First-principles data

r2SCAN+D3(BJ) predicts that SnZr₄Se₁₀ [C2/m, monoclinic] has a volume of the unit cell (30 atoms) of 774.9 Å³.

MACE-MPA-0 (machine-learned potential) gives Nb4B2SnAs [P-6m2] a volume of the unit cell (8 atoms) of 124.6 Å³.

DFT-r2SCAN gives Pt₂NiMg₄ [R-3m, rhombohedral] a volume of the unit cell (hexagonal axes) of 354.7 Å³, a number of atoms in the cell of 21 and a volume per atom of 16.89 Å³.

DFT-r2SCAN predicts that SrTiO₃ (strontium titanate) [R-3c, rhombohedral] has a volume of the unit cell (hexagonal axes, 30 atoms) of 357.5 Å³.

DFT (LDA) gives Si₅C₄Ge [R3m, rhombohedral] a volume of the unit cell (hexagonal axes) of 354.5 Å³ and a number of formula units Z of 3.

r2SCAN+rVV10 gives KH₄Cl₅ [P4/nbm, tetragonal] a volume of the unit cell (20 atoms) of 466.4 Å³ and a volume per atom of 23.32 Å³.

GFN1-xTB (tight binding) predicts that Al₃InPAs₃ [P3m1, trigonal] has a volume of the unit cell (8 atoms) of 180.9 Å³.

MACE-MPA-0 (machine-learned potential) predicts that CrTi₅ [Cmmm, orthorhombic] has a volume of the unit cell (12 atoms) of 191.8 Å³.

DFT-r2SCAN gives Pt₂Sr₂Na [Immm, orthorhombic] a volume of the unit cell (Z = 2) of 258.6 Å³ and a volume per atom of 25.86 Å³.

DFT-r2SCAN predicts that EuBO₃ (europium borate) [P2₁/c, monoclinic] has a volume of the unit cell of 241.6 Å³ and a number of formula units Z of 4.

HSE12s predicts that CdMg₅Ir₈Si₂ [Amm2, orthorhombic] has a volume of the unit cell of 449.9 Å³ and a number of formula units Z of 2.

optB88-vdW gives AlGaIn₄As₆ [P3m1, trigonal] a volume of the unit cell of 335.3 Å³, a number of atoms in the cell of 12 and a volume per atom of 27.94 Å³.

r2SCAN+rVV10 predicts that GeAs2 [Pnma] has a volume of the unit cell of 286.0 Å³ and a number of formula units Z of 4.

r2SCAN+rVV10+SOC gives Mo₂WSTe₃Se₂ [Cm, monoclinic] a volume of the unit cell of 418.7 Å³ and a number of atoms in the cell of 18.

DFT-r2SCAN predicts that LaMg₄Ca₃ [P4/mmm, tetragonal] has a volume of the unit cell of 252.1 Å³, a number of atoms in the cell of 8 and a volume per atom of 31.51 Å³.

DFT-r2SCAN gives RhYAs [I4₁md, tetragonal] a volume of the unit cell (12 atoms) of 238.6 Å³.

DFT-r2SCAN gives InAu₃Sb [P3m1, trigonal] a volume of the unit cell (Z = 1) of 112.2 Å³.

DFT-r2SCAN gives Zn₂BaSi₂O₇ [Cmcm, orthorhombic] a volume of the unit cell of 673.0 Å³ and a number of formula units Z of 4.

DFT-r2SCAN gives Ni7Ga2Ge2 [P-6m2] a volume of the unit cell (Z = 1) of 133.0 Å³.

DFT-r2SCAN gives Sr4Ir4Ga2SiGe [I4mm] a volume of the unit cell (24 atoms) of 559.7 Å³ and a volume per atom of 23.32 Å³.

DFT-PBEsol gives WLiNa₂O₃Cl₃ [R3, rhombohedral] a volume of the unit cell (hexagonal axes, Z = 3) of 506.1 Å³.

DFT-r2SCAN predicts that InTi₂HfB [P4/mmm, tetragonal] has a volume of the unit cell (Z = 1) of 85.96 Å³.

DFT-r2SCAN gives In₂SiF₆ [Fm-3m, cubic] a volume of the unit cell of 600.8 Å³, a number of formula units Z of 4 and a volume per atom of 16.69 Å³.

r2SCAN+rVV10 predicts that TiZnCd2In3 [C2/m] has a volume of the unit cell of 302.2 Å³ and a number of formula units Z of 2.